Computed values

- monoclinic Al$_{2}$NP (space group Cm): optB88-vdW calculated direct band gap 0.800 eV